Calculated properties

Compound; Symmetry; System; Functional; Remark; Calculated electronic band gap [eV]; expt.
rhombohedral Li4CdO3; R-3m; -; DFT-HSE06; -; 4.13; -
tetragonal Hf2Ni2AlSb; I-42d; -; DFT-HSE06; -; 0.65; -
monoclinic GaAl2CrS6; C2/c; -; DFT-HSE06; -; 2.17; -
BiAsO4; Pmn21; -; DFT-HSE06; -; 4.44; -
Ag5AuZn6; Cmmm; -; DFT-r2SCAN; -; 0.00; -
rhombohedral Sc3S2; R-3m; +1.2% uniaxial strain along [0001]; HISS; -; 0.00; -
rhombohedral Li6ZnV3O3H6F23; R3; -; GW (G₀W₀@r²SCAN); -; 8.36; -
ZnTiN2; Pmc21; -; DD-r²SCANH with spin-orbit coupling; -; 3.17; -
Ac2Al2Ge; Cmcm; -; DFT-r2SCAN; -; 0.00; -
cubic Ba4CePu3O12; Im-3m; -; DFT-HSE06; -; 3.09; -
hexagonal Zr2PbN; P6_3/mmc; -; r²SCAN+rVV10; -; 0.00; -
monoclinic NaSr2CeS4; P2/m; -; r²SCAN+rVV10; -; 0.56; -
cubic Cr2Ru; Fd-3m; -; DFT-r2SCAN; -; 0.00; -
cristobalite-type GeO2(001) surface; P4_12_12; 7.2 Å film; r²SCAN+D3(BJ); -; 2.79; bulk GeO2 (rutile, P42/mnm): band gap 4.68 eV
orthorhombic Sr2ZnZrSe5; Cmc2_1; -; DFT-HSE06; -; 1.19; -
orthorhombic InTaNF3; Cmc2_1; -; DFT-HSE06; -; 1.94; -
tetragonal V2FeNiIr2Al2; P-4m2; -; DFT-r2SCAN; -; 0.00; -
monoclinic PbSnSSe; P2/m; -1% uniaxial strain along [100]; B3LYP; -; 0.34; -
monoclinic Li2CdGeSe3Te; Cm; -; DFT-HSE06; -; 1.97; -
cubic Cd4As2I3; Pa-3; on the r2SCAN+rVV10 structure; PBE0; -; 2.83; -
AgCoTe2; R-3m; -; PBEsol+DMFT; -; 0.00; -
CsVOF3; Pbam; -; DFT-HSE06; -; 4.34; -
orthorhombic CoGa2IO8; Cmmm; -; DFT-HSE06; -; 2.23; -
NaCl-type LiBr; -; -; DFT-HSE06; -; 6.21; band gap 7.6 eV (NaCl structure)
rhombohedral BaMg2As2O8; R-3; at 1.5 GPa; DFT-HSE06; -; 5.74; -
hexagonal Sc4C2SbAs; P-6m2; -1% biaxial strain in the (11-20) plane; DFT-PBEsol; -; 0.00; -
hexagonal Ti4SnC2As; P-6m2; -; DFT-r2SCAN; -; 0.00; -
monoclinic SrCaY2S4; P2/m; -; DFT-HSE06; -; 0.00; -
triclinic Ba4Ge5Si3O20; P1; -; DFT-HSE06; -; 5.57; -
trigonal CaMgVI6; P312; +1% biaxial strain in the (0001) plane; r²SCANh; -; 3.58; -
orthorhombic CsSrHgF6; Imma; -; DFT-HSE06; -; 2.25; -
Mn3Sn; Fm-3m; -4.5% uniaxial strain along [001], other dimensions held; DFT-HSE06; not the ground state; 0.00; unstrained Mn3Sn (P63/mmc): band gap 0 eV (a metal, no gap)